## La2Yb2Sb3 (I-4)
PBEsol, at 300 K with vibrations results
PBEsol volume at 300 K including vibrational effects: 29.99 Å³ per atom

## ThU3B8 (P6/mmm)
PBEsol, at 300 K with vibrations results
PBEsol volume at 300 K including vibrational effects: 11.41 Å³ per atom